Crystal, Space group, Method, Result
ScCuS₂, No. 156, DFT (PBE), conventional cell volume (Z = 1) 73.44 Å³; volume per atom 18.36 Å³
CrBa₃Te₄Br, No. 140, DFT (PBE), conventional cell volume (Z = 4) 1311 Å³
MgTe, No. 223, HSEsol, conventional cell volume (12 atoms) 492.8 Å³; volume per atom 41.07 Å³
AlCuPt₂, No. 47, DFT (PBEsol), conventional cell volume (4 atoms) 54.43 Å³
ordered In₀.₅Al₀.₅SbN₂, No. 156, DFT (PBE), conventional cell volume (8 atoms) 129.3 Å³
BiY₃O₃, No. 223, r2SCAN meta-GGA, conventional cell volume (14 atoms) 262.4 Å³; volume per atom 18.74 Å³
PuO, R-3m, DFT (PBEsol), "conventional cell volume (hexagonal axes, Z = 3) 84.48 Å³; volume per atom 14.08 Å³"
AgMgInSe3, I-42d, r²SCAN+rVV10, conventional cell volume 1297 Å³; number of atoms in the cell 48; volume per atom 27.02 Å³
In₄P₃N, No. 215, GFN1-xTB (tight binding), conventional cell volume (Z = 1) 193.8 Å³
Al2Sn4O11, P-1, r²SCAN+rVV10, conventional cell volume (17 atoms) 210.5 Å³; volume per atom 12.38 Å³
TaBaLiSe₄, No. 82, DFT (PBE), conventional cell volume 436.7 Å³; number of atoms in the cell 14; volume per atom 31.19 Å³
Sc5Ge3, P63/mcm, DFT (PBEsol), conventional cell volume (16 atoms) 312.8 Å³
VWMo, Amm2, r2SCAN meta-GGA, conventional cell volume 178.8 Å³; number of atoms in the cell 12
Ru₂LaAlGe₂, No. 99, r2SCAN meta-GGA, conventional cell volume (Z = 1) 118.5 Å³; volume per atom 19.74 Å³
α-SnO, P4/nmm, PBE+D3(BJ), conventional cell volume (4 atoms) 70.05 Å³
GeScSbS4, I-4m2, DFT (PBEsol), conventional cell volume 298.1 Å³; number of formula units Z 2
NiGeB₂O₆, No. 148, r²SCAN+U, conventional cell volume (hexagonal axes) 257.4 Å³; number of atoms in the cell 30; volume per atom 8.580 Å³
NiO, No. 194, r²SCAN+U, conventional cell volume 36.92 Å³; number of atoms in the cell 4; volume per atom 9.230 Å³
MgCdGe2O6, R3, RPBE, conventional cell volume (hexagonal axes) 339.4 Å³; number of atoms in the cell 30; volume per atom 11.31 Å³
Ni2CoS6, C2/m, r²SCAN+rVV10, conventional cell volume 295.0 Å³; number of atoms in the cell 18
Au₂Ti, No. 71, r2SCAN meta-GGA, conventional cell volume (6 atoms) 101.3 Å³
In4PbBi3, I4/mcm, r²SCAN+rVV10, conventional cell volume (32 atoms) 930.6 Å³
Ti₄BNS₂, No. 164, DFT (PBEsol), conventional cell volume (Z = 1) 98.19 Å³
rutile-type PdF2, P42/mnm, PET-OMAD-S (machine-learned potential), conventional cell volume (Z = 2) 80.48 Å³; volume per atom 13.41 Å³